Simulation summary

Q: What does r2SCAN give for orthorhombic Ga₂Co₃Y (Cmmm, #65)?
A: The Vzz(Y) is 1.50 ×10²¹ V/m², the Y quadrupolar asymmetry parameter ηQ is 0.56, the Vzz(Ga) is -8.26 ×10²¹ V/m², the Ga quadrupolar asymmetry parameter ηQ is 0.22, the size of the Ga NMR quadrupolar coupling CQ is 34.1 MHz and the highest ν_NQR(Ga) is 17.2 MHz.

Q: What does r2SCAN+U+rVV10 give for tetragonal CoAg₂I₄ (I-42m, #121)?
A: The Vzz(I) is -20.4 ×10²¹ V/m², the I quadrupolar asymmetry parameter ηQ is 0.72, the size of the I NMR quadrupolar coupling CQ is 340 MHz and the highest ν_NQR(I) is 94.2 MHz.

Task: estimate the r2SCAN result for tetragonal TcNbO₄ (I4₁md, #109).
Answer: Vzz(Nb) -7.38 ×10²¹ V/m², Nb quadrupolar asymmetry parameter ηQ 0.72, size of the Nb NMR quadrupolar coupling CQ 57.1 MHz, highest ν_NQR(Nb) 9.11 MHz, Vzz(Tc) 0.93 ×10²¹ V/m² and Tc quadrupolar asymmetry parameter ηQ 0.19

Task: estimate the r2SCAN result for monoclinic Ga₅Fe₂Ti₄ (P2/m, #10).
Answer: Vzz(Fe) -3.04 ×10²¹ V/m² and Fe quadrupolar asymmetry parameter ηQ 0.55